Simulation summary

Mo₃Fe₂SiC (Fd3̄m) was studied in DFT-r2SCAN, where its compression modulus equals 262 GPa.

Ta₂WSi₂ (P4/mbm) was studied in DFT-r2SCAN, where its compression modulus equals 241 GPa.

thallium antimony ditelluride (TlSbTe₂) (R3̄m) was studied in r2SCAN+rVV10, where its compression modulus equals 36 GPa.

Within PET-MAD-S 1.6 (machine-learned potential), Hg4S3Se (Pmm2) is found to have a compression modulus of 52 GPa.

L21 Co₂MnSb was studied in DFT-r2SCAN, where its compression modulus equals 182 GPa.

Ni₃Pt₄Zn (I4/mmm) was studied in DFT-r2SCAN, where its compression modulus equals 219 GPa.

zinc-blende aluminium antimonide was studied in revPBE+D3, where its compression modulus equals 57 GPa. In experiments on it, the bulk modulus is 58.2 GPa (zincblende).

Within DFT-r2SCAN, LaMgGeSi (I4₁/amd) is found to have a compression modulus of 72 GPa.

EuZnAsF (P4/nmm) was studied in DFT-r2SCAN, where its compression modulus equals 62 GPa.

Within r2SCAN+rVV10, C₁₄H₂₈Eu₂N₄O₂₄ (P1̄) is found to have a compression modulus of 25 GPa.

Ba₂MgMo₄O₁₀(SeO₃)₄ (P1) was studied in r2SCAN+U, where its compression modulus equals 48 GPa.

Within r2SCAN+rVV10, phenakite-type beryllium phosphorus nitride is found to have a compression modulus of 241 GPa.